Computed values

TiAl3-type TaNi<sub>3</sub>, +2.4% biaxial strain in the (100) plane
functional: PET-OMat-S (machine-learned potential)
minimum optical phonon frequency ω<sub>min</sub> at the Γ point (imaginary modes negative): 149.2 cm^-1

wurtzite zinc telluride
functional: Stillinger-Weber (force field)
minimum optical phonon frequency ω<sub>min</sub> at the Γ point (imaginary modes negative): 58.59 cm^-1